Crystal; Space group; System; Theory; Absolute entropy at 298.15 K [J/(mol K)]; experiment
SrO; P63/mmc; started as wurtzite; PET-OMAD-S (machine-learned potential); 54.44; SrO (Fm-3m): standard entropy = 54.9 J/(mol K) (298 K)
AuCd; #166; -; DFT (PBEsol); 98.92; AuCd (phase not stated): standard entropy = 23.9 cal/(mol K) (298.15 K)